1. La$_{2}$PdSn$_{8}$ in #123: r²SCAN unscreened intraband plasma energy 4.71 eV, lowest principal unscreened plasma frequency 4.05 eV, lowest plasmon energy 13.42 eV, −ε′/ε″ (633 nm) 0.73, total solar absorptance of an opaque surface 26 %, T$_{vis}$ of a 10 nm film 19 %
2. PdZr$_{6}$Cl$_{15}$ in #229: r2SCAN+rVV10 unscreened intraband plasma energy 1.21 eV, lowest plasmon energy 9.19 eV, total solar absorptance of an opaque surface 80 %, T$_{vis}$ of a 10 nm film 77 %, ⟨ε$_{2}$^inter⟩ (800–2500 nm) 2.1